Calculated properties

r²SCAN run on Ac2 Cu1 Rb1 Se3 Te1 (space group R3m) finished: net magnetic moment μ = 0.0 μB per atom
r²SCAN run on Bi1 Mn2 Sb1 (space group P6_3/mmc) finished: net magnetic moment μ = 2.0 μB per atom
GGA-PBEsol run on orthorhombic NiGe (space group Pnma) finished: net magnetic moment μ = 0.0 μB per atom
r2SCAN+rVV10 run on MnSnO4 (space group Pnc2) finished: net magnetic moment μ = 0.0 μB per atom
r2SCANh run on Ag1 B1 S4 Zn2 (space group P-42m) finished: net magnetic moment μ = 0.0 μB per atom
r2SCAN+rVV10 run on Hf3RhIr2Bi3 (space group P3m1) finished: net magnetic moment μ = 0.0 μB per atom
GGA-PBE run on lithium iron arsenide (LiFeAs) (space group P4/nmm) finished: net magnetic moment μ = 0.1 μB per atom
r²SCAN run on Ba1 K1 Sn4 (space group P-3m1) finished: net magnetic moment μ = 0.0 μB per atom
r²SCAN run on Na1 Se2 Ti1 (space group R-3m) finished: net magnetic moment μ = 0.2 μB per atom
r2SCAN+U run on Ce1 O5 Th1 Yb3 (space group R3m) (remark: the magnetic order is undecided) finished: net magnetic moment μ = 0.0 μB per atom
r2SCAN+rVV10 run on K1 Pb2 Sb1 Te4 (space group R3m) finished: net magnetic moment μ = 0.0 μB per atom
r²SCAN run on silicon disulfide (SiS2) (space group C2) finished: net magnetic moment μ = 0.0 μB per atom
GGA-PBEsol run on Fe4 Li1 P4 Sr1 (space group P4/mmm) finished: net magnetic moment μ = 0.0 μB per atom
r2SCAN+rVV10 run on potassium thiogallate (KGaS2) (space group I-42d) finished: net magnetic moment μ = 0.0 μB per atom
r2SCAN+rVV10 run on α-rubidium azide finished: net magnetic moment μ = 0.0 μB per atom
GGA-PBE run on W (space group Im-3m) finished: net magnetic moment μ = 0.0 μB per atom
LAK run on Co3 Cu3 Pt2 (space group P4mm), +5.4% shear deformation between [001] and [110] finished: net magnetic moment μ = 0.8 μB per atom
r²SCAN run on Ag1 Cu1 F5 (space group C2/c) finished: net magnetic moment μ = 0.0 μB per atom
r²SCAN run on Hf9 Os3 Si1 Ti1 (space group P6_3/mmc) finished: net magnetic moment μ = 0.0 μB per atom
r2SCAN+rVV10 run on TiNiSi-type LaPtSn (space group Pnma) finished: net magnetic moment μ = 0.0 μB per atom
r²SCAN run on Li3 Si1 Zn1 (space group R3m) finished: net magnetic moment μ = 0.0 μB per atom
r2SCAN+rVV10 run on S1 Se2 Ta1 (space group P2_1/m) finished: net magnetic moment μ = 0.0 μB per atom
HSE run on RbSrAs (space group F-43m) finished: net magnetic moment μ = 0.0 μB per atom
r²SCAN run on As2 Ba3 O2 Zn2 (space group R-3m) finished: net magnetic moment μ = 0.0 μB per atom